DFT results

* zircon-type ZrSiO4, N-Y pair (N(O)–Y(Zr)): r²SCAN (remark: the host may rearrange around N_O–Y_Zr(+1)) (+/0) level relative to the valence band maximum 0.51 eV
* NdHO (P4/nmm): r²SCAN (remark: 4f levels left out) convex hull distance ΔE_hull 25 meV/atom, density ρ 6.17 g/cm³
* monoclinic potassium lithium zirconium telluride KLiZrTe3 (#11): r2SCAN+rVV10 electron effective mass m_e* along the b direction 0.29 m₀, effective mass of electrons along the crystallographic a axis 1.7 m₀
* monoclinic copper indium titanium telluride CuInTiTe3 (#11): r2SCAN+rVV10 DOS at the Fermi level 0.11 per eV per atom
* orthorhombic Nd-Co-Al compound Nd2Co2Al (#71), gap: HSE06, wavelength: 193, period: 100, width: 30, height: 150: Meep, on PBEsol extinction ratio of the wire-grid polarizer at 193 nm 15.4 dB, wire grid polariser transmission at 193 nm 27 %
* tetragonal Cu-In-Sn compound CuInSn2 (#123), neutral In vacancy defect (Vac(In)), 32-atom cell, from the pure elements: LDA (remark: doubtful: it includes the strain energy of another functional's geometry) defect formation enthalpy ΔH_f 0.46 eV
* rhombohedral lithium lead arsenide LiPbAs (#166): HSE calculated band gap 0.12 eV
* monoclinic tantalum telluride Ta2Te3 (#12): r2SCAN+rVV10 interband contribution to ε_2 at 0.5 eV 11, interband contribution to ε_2 at 0.75 eV 12, interband contribution to ε_2 at 1 eV 11, interband contribution to ε_2 at 1.25 eV 15, interband contribution to ε_2 at 1.5 eV 13, interband contribution to ε_2 at 2 eV 13